Computed values

Crystal; Symmetry; Case; Theory; Remark; Result
BiAlO3; R3m; holes; r²SCAN+SOC; -; "600 K Seebeck coefficient when doped to 1e+18 carriers per cubic centimeter 677 μV/K; 600 K Seebeck coefficient when doped to 1e+19 carriers per cubic centimeter 480 μV/K; 600 K Seebeck coefficient when doped to 1e+20 carriers per cubic centimeter 291 μV/K; 600 K Seebeck coefficient when doped to 1e+21 carriers per cubic centimeter 167 μV/K"
orthorhombic Y2HfO5 (yttrium hafnium oxide); Cmcm, #63; free carriers (electrons); r²SCAN+SOC; -; "600 K Seebeck coefficient when doped to 1e+18 carriers per cubic centimeter -502 μV/K; 600 K Seebeck coefficient when doped to 1e+19 carriers per cubic centimeter -307 μV/K; 600 K Seebeck coefficient when doped to 1e+20 carriers per cubic centimeter -132 μV/K"
trigonal Ba3Ge6O12N2; P-3, #147; mobile holes (h⁺); r²SCAN+SOC; -; "600 K Seebeck coefficient when doped to 1e+18 carriers per cubic centimeter 770 μV/K; 600 K Seebeck coefficient when doped to 1e+19 carriers per cubic centimeter 572 μV/K; 600 K Seebeck coefficient when doped to 1e+20 carriers per cubic centimeter 374 μV/K; 600 K Seebeck coefficient when doped to 1e+21 carriers per cubic centimeter 179 μV/K"
tetragonal Zn3P2S8; P-4n2, #118; mobile holes (h⁺); r²SCAN+SOC; -; "600 K Seebeck coefficient when doped to 1e+18 carriers per cubic centimeter 645 μV/K; 600 K Seebeck coefficient when doped to 1e+19 carriers per cubic centimeter 448 μV/K; 600 K Seebeck coefficient when doped to 1e+20 carriers per cubic centimeter 259 μV/K; 600 K Seebeck coefficient when doped to 1e+21 carriers per cubic centimeter 112 μV/K"
orthorhombic BaZnTe2O7; Ama2, #40; mobile holes (h⁺); HSE06+SOC; -; "600 K Seebeck coefficient when doped to 1e+18 carriers per cubic centimeter 712 μV/K; 600 K Seebeck coefficient when doped to 1e+19 carriers per cubic centimeter 513 μV/K; 600 K Seebeck coefficient when doped to 1e+20 carriers per cubic centimeter 316 μV/K; 600 K Seebeck coefficient when doped to 1e+21 carriers per cubic centimeter 128 μV/K"
orthorhombic KSr4(BO3)3; Ama2, #40; free carriers (electrons); r²SCAN+SOC; -; "600 K Seebeck coefficient when doped to 1e+18 carriers per cubic centimeter -496 μV/K; 600 K Seebeck coefficient when doped to 1e+19 carriers per cubic centimeter -301 μV/K; 600 K Seebeck coefficient when doped to 1e+20 carriers per cubic centimeter -127 μV/K"
orthorhombic Sr2Pd3P3 (strontium palladium phosphide); Immm, #71; mobile holes (h⁺); r²SCAN+SOC; The undoped crystal's own electrons and holes change the coefficient by 10 μV/K or more up to 10²¹ per cm³ at 300 K, up to 10²¹ at 600 K and up to 10²¹ at 900 K, and the second set's often at heavier doping and lower temperature too. Those values, of which some even have their sign reversed, hang on the overlap, and on giving electrons and holes the same relaxation time. r2SCAN can close a real gap; "600 K Seebeck coefficient when doped to 1e+19 carriers per cubic centimeter 0 μV/K; 600 K Seebeck coefficient when doped to 1e+21 carriers per cubic centimeter 0 μV/K"
monoclinic Ag3P11 (silver phosphide); Cm, #8; free carriers (electrons); r²SCAN+SOC; The undoped crystal's own electrons and holes change the coefficient by 10 μV/K or more up to 10¹⁸ per cm³ at 900 K, and the second set's often at heavier doping and lower temperature too. Those values hang on the gap, and on giving electrons and holes the same relaxation time. r2SCAN usually makes a gap too narrow. HSE06 gives these bands a gap of 1.44 eV; "600 K Seebeck coefficient when doped to 1e+18 carriers per cubic centimeter -654 μV/K; 600 K Seebeck coefficient when doped to 1e+19 carriers per cubic centimeter -456 μV/K; 600 K Seebeck coefficient when doped to 1e+20 carriers per cubic centimeter -262 μV/K; 600 K Seebeck coefficient when doped to 1e+21 carriers per cubic centimeter -92 μV/K"
cubic Sr2RuH6 (strontium ruthenium hydride); Fm-3m, #225; mobile holes (h⁺); r²SCAN+SOC; The holes are so heavy that they may hop rather than move in bands, which the calculation assumes; "600 K Seebeck coefficient when doped to 1e+18 carriers per cubic centimeter 908 μV/K; 600 K Seebeck coefficient when doped to 1e+19 carriers per cubic centimeter 710 μV/K; 600 K Seebeck coefficient when doped to 1e+20 carriers per cubic centimeter 512 μV/K; 600 K Seebeck coefficient when doped to 1e+21 carriers per cubic centimeter 317 μV/K"
orthorhombic GeSeS; Pmm2, #25; mobile holes (h⁺); HSE06+SOC; -; "600 K Seebeck coefficient when doped to 1e+18 carriers per cubic centimeter 653 μV/K; 600 K Seebeck coefficient when doped to 1e+19 carriers per cubic centimeter 455 μV/K; 600 K Seebeck coefficient when doped to 1e+20 carriers per cubic centimeter 257 μV/K; 600 K Seebeck coefficient when doped to 1e+21 carriers per cubic centimeter 78 μV/K"
hexagonal BaCuP (barium copper phosphide); P6_3/mmc, #194; free carriers (electrons); HSE06+SOC; -; "600 K Seebeck coefficient when doped to 1e+18 carriers per cubic centimeter 11 μV/K; 600 K Seebeck coefficient when doped to 1e+19 carriers per cubic centimeter -12 μV/K; 600 K Seebeck coefficient when doped to 1e+20 carriers per cubic centimeter -121 μV/K; 600 K Seebeck coefficient when doped to 1e+21 carriers per cubic centimeter -56 μV/K"
trigonal ScSiTe3; P-31m, #162; mobile holes (h⁺); r²SCAN+SOC; The undoped crystal's own electrons and holes change the coefficient by 10 μV/K or more up to 10¹⁸ per cm³ at 600 K and up to 10¹⁹ at 900 K, and the second set's often at heavier doping and lower temperature too. Those values hang on the gap, and on giving electrons and holes the same relaxation time. r2SCAN usually makes a gap too narrow. HSE06 gives these bands a gap of 0.97 eV; "600 K Seebeck coefficient when doped to 1e+18 carriers per cubic centimeter 495 μV/K; 600 K Seebeck coefficient when doped to 1e+19 carriers per cubic centimeter 356 μV/K; 600 K Seebeck coefficient when doped to 1e+20 carriers per cubic centimeter 180 μV/K; 600 K Seebeck coefficient when doped to 1e+21 carriers per cubic centimeter 60 μV/K"
YGaTe3; Ama2; holes; HSE06+SOC; -; "600 K Seebeck coefficient when doped to 1e+18 carriers per cubic centimeter 491 μV/K; 600 K Seebeck coefficient when doped to 1e+19 carriers per cubic centimeter 297 μV/K; 600 K Seebeck coefficient when doped to 1e+20 carriers per cubic centimeter 122 μV/K; 600 K Seebeck coefficient when doped to 1e+21 carriers per cubic centimeter 46 μV/K"
InPSe3S; P1; electrons; HSE06+SOC; -; "600 K Seebeck coefficient when doped to 1e+18 carriers per cubic centimeter -580 μV/K; 600 K Seebeck coefficient when doped to 1e+19 carriers per cubic centimeter -383 μV/K; 600 K Seebeck coefficient when doped to 1e+20 carriers per cubic centimeter -198 μV/K; 600 K Seebeck coefficient when doped to 1e+21 carriers per cubic centimeter -80 μV/K"
monoclinic Te3Se4; C2/m, #12; mobile holes (h⁺); r²SCAN+SOC; The undoped crystal's own electrons and holes change the coefficient by 10 μV/K or more up to 10²¹ per cm³ at 300 K, up to 10²¹ at 600 K and up to 10²¹ at 900 K, and the second set's often at heavier doping and lower temperature too. Those values, of which some even have their sign reversed, hang on the overlap, and on giving electrons and holes the same relaxation time. r2SCAN can close a real gap. HSE06 gives these bands no gap; "600 K Seebeck coefficient when doped to 1e+18 carriers per cubic centimeter 4 μV/K; 600 K Seebeck coefficient when doped to 1e+19 carriers per cubic centimeter 4 μV/K; 600 K Seebeck coefficient when doped to 1e+20 carriers per cubic centimeter 2 μV/K; 600 K Seebeck coefficient when doped to 1e+21 carriers per cubic centimeter -3 μV/K"
monoclinic ordered Mg0.5Cd0.5S; Cm, #8; mobile holes (h⁺); r²SCAN+SOC; -; "600 K Seebeck coefficient when doped to 1e+18 carriers per cubic centimeter 706 μV/K; 600 K Seebeck coefficient when doped to 1e+19 carriers per cubic centimeter 508 μV/K; 600 K Seebeck coefficient when doped to 1e+20 carriers per cubic centimeter 316 μV/K; 600 K Seebeck coefficient when doped to 1e+21 carriers per cubic centimeter 153 μV/K"
monoclinic CaMg2F6 (calcium magnesium fluoride); C2/m, #12; mobile holes (h⁺); r²SCAN+SOC; The holes are so heavy that they may hop rather than move in bands, which the calculation assumes; "600 K Seebeck coefficient when doped to 1e+18 carriers per cubic centimeter 906 μV/K; 600 K Seebeck coefficient when doped to 1e+19 carriers per cubic centimeter 708 μV/K; 600 K Seebeck coefficient when doped to 1e+20 carriers per cubic centimeter 509 μV/K; 600 K Seebeck coefficient when doped to 1e+21 carriers per cubic centimeter 311 μV/K"
monoclinic Ta2PdSe2S4; C2/m, #12; mobile holes (h⁺); HSE06+SOC; -; "600 K Seebeck coefficient when doped to 1e+18 carriers per cubic centimeter -12 μV/K; 600 K Seebeck coefficient when doped to 1e+19 carriers per cubic centimeter -11 μV/K"
MgHf2O5; Cmcm; holes; HSE06+SOC; -; "600 K Seebeck coefficient when doped to 1e+18 carriers per cubic centimeter 715 μV/K; 600 K Seebeck coefficient when doped to 1e+19 carriers per cubic centimeter 516 μV/K; 600 K Seebeck coefficient when doped to 1e+20 carriers per cubic centimeter 320 μV/K; 600 K Seebeck coefficient when doped to 1e+21 carriers per cubic centimeter 142 μV/K"
Bi2MgSe4; R-3m; holes; r²SCAN+SOC; The undoped crystal's own electrons and holes change the coefficient by 10 μV/K or more up to 10¹⁸ per cm³ at 600 K and up to 10¹⁹ at 900 K, and the second set's often at heavier doping and lower temperature too. Those values, of which some even have their sign reversed, hang on the gap, and on giving electrons and holes the same relaxation time. r2SCAN usually makes a gap too narrow. HSE06 gives these bands a gap of 0.51 eV; "600 K Seebeck coefficient when doped to 1e+18 carriers per cubic centimeter 293 μV/K; 600 K Seebeck coefficient when doped to 1e+19 carriers per cubic centimeter 291 μV/K; 600 K Seebeck coefficient when doped to 1e+20 carriers per cubic centimeter 134 μV/K"